DFT results

ternary skutterudite Ge₃Ir₂S₃ [No. 148]
functional: r²SCAN with HSE06 band edges
p type limit above valence band: -1.10 eV
n type limit below conduction band: 0.52 eV

Ga4GeSb2Te [I-42m]
functional: r²SCAN+rVV10 with HSE06 band edges
p type limit above valence band: -0.06 eV
n type limit below conduction band: 0.57 eV

SrSnS₃ [No. 62]
functional: r²SCAN with HSE06 band edges
p type limit above valence band: 0.31 eV
n type limit below conduction band: -0.22 eV

Ca₂TiSnSi₂O₁₀ [No. 2]
functional: r²SCAN with HSE06 band edges
remark: only lower bounds
p type limit above valence band: 1.49 eV
n type limit below conduction band: 0.57 eV